We ran PBE on Ba2ZrTiO6 in #99 and found that its cell volume V is 142.3 Å³, its number of formula units Z is 1 and its volume per atom is 14.23 Å³.
When Sc2NiZn3 in #166 is calculated with PBEsol, the volume of the conventional unit cell (hexagonal axes, 18 atoms) is 276.2 Å³.
We ran PBE on Ta2NbSi6 in C222 and found that its volume of the unit cell (Z = 2) is 264.9 Å³.
We ran r2SCAN on ZnSc4Hf(AsO4)6 in C2/m and found that its unit-cell volume (72 atoms) is 937.4 Å³ and its volume per atom is 13.02 Å³.
When Cs2AlH5 in #123 is calculated with r2SCAN, the conventional cell volume is 159.2 Å³ and the number of formula units Z is 1.
We ran PBEsol on simple cubic elemental tin and found that its unit-cell volume is 27.98 Å³, its number of atoms in the cell is 1 and its volume per atom is 27.98 Å³.
We ran LDA on Ge4As3P in I4mm and found that its unit cell volume is 302.5 Å³ and its number of atoms in the cell is 16.
We ran PBEsol on Sr3Cd2InAl6Sb3 in #157 and found that its unit cell volume (Z = 1) is 408.4 Å³ and its volume per atom is 27.22 Å³.